amorphous Si36.36N18.18O45.45 (at.%), O self-interstitial (O_i), site average
functional: HSE
remark: this method failed its lab check in oxides; a learned potential made the glass; HSE06 spreads holes too much in silica
effective correlation energy U_eff at q = -1: -0.71 eV

amorphous Ge33.33O66.67 (at.%), Ru atom occupying a Ge site (RuGe), site average
functional: HSE
remark: this method failed its lab check; a learned potential made the glass
effective correlation energy U_eff at q = +1: 1.48 eV
effective correlation energy U_eff at q = 0: 1.66 eV
effective correlation energy U_eff at q = -1: 1.70 eV

amorphous La20Al20O60 (at.%), vanadium atom occupying an Al site, site average
functional: HSE
remark: this method failed its lab check; a learned potential made the glass
effective correlation energy U_eff at q = +1: 1.14 eV
effective correlation energy U_eff at q = 0: 1.55 eV

amorphous Ga40O60 (at.%), Nb atom occupying a Ga site (NbGa), site average
functional: HSE
remark: this method failed its lab check; a learned potential made the glass
effective correlation energy U_eff at q = +1: 0.76 eV